Calculated properties

| formula | space group | case | functional | formation energy [eV per atom] |
|---|---|---|---|---|
| GdYPI2 | P3m1 | - | r2SCAN+rVV10 | -1.8 |
| MnPd | Pm-3m | - | r2SCANh | -0.6 |
| SrY2PtO6 | P21/c | - | r²SCAN | -2.7 |
| LaNiBi | P63/mmc | - | PBEsol | -0.6 |
| K2AgNbTe4 | Fddd | - | r2SCAN+rVV10 | -0.7 |
| Ba3Al2ZrO8 | P-3m1 | - | r²SCAN | -3.3 |
| Co4Pt4NiRh5 | Pm | - | SevenNet-l3i5 (machine-learned potential) | 0.0 |
| Na2GaAlO4 | I-4 | - | r²SCAN | -2.4 |
| RaCd2P2 | P-3m1 | - | SCAN | -0.6 |
| BaSrCa2In2 | P-3m1 | - | r²SCAN | -0.4 |
| Hg4SrBiAs | R-3m | 2 + 2 superlattice | PET-OMAD-S (machine-learned potential) | -0.2 |
| Hf4Fe3Cu | P4/mmm | - | r²SCAN | -0.1 |
| CsRbAuAs | P21/m | - | r2SCAN+rVV10 | -0.6 |
| Zr3Cu4Ge2 | P-62m | - | r2SCAN+rVV10 | -0.5 |
| wolframite-type indium niobate | - | - | MS2 | -2.3 |
| Ca11Bi2O11 | Pmna | - | rev-vdW-DF2 | -2.9 |